Compound, Space group, Method, States at the Fermi level [per eV per atom]
WMo2Al8, C2/m, r²SCAN, 0.048
titanium copper phosphide TiCuP, No. 62, r²SCAN, 0.22
barium aluminum germanide Ba2AlGe3, No. 25, r²SCAN, 0.45
Sc4SbPTe2, No. 10, r²SCAN, 0.50
Ti-Ta-Al compound Ti5Ta2Al2, No. 12, r²SCAN, 0.75
Ca4PtN, C2/c, r²SCAN, 0.40
Mg-In-Ga compound Mg12In6Ga, No. 148, r²SCAN, 0.41
Ba-La-Rh compound BaLa2Rh9, No. 166, r²SCAN, 0.97
Zr-Ni-Zn compound ZrNi2Zn, No. 194, r²SCAN, 0.58
La5Ge2As, I4/mcm, r²SCAN, 0.64
MgSn, R-3m, r²SCAN, 0.26
Sr-La-Ag compound Sr2LaAg3, No. 65, r²SCAN, 0.74